We ran r²SCAN+rVV10 with HSE06 band edges on F-43m NiMnSb(100) on Fd-3m MgRh2O4(100) (remark: this method failed a lab check: a barrier's change between two metals on one substrate) and found that its Schottky barrier to the conduction band is 1.34 eV and its Schottky barrier to the valence band is 1.78 eV.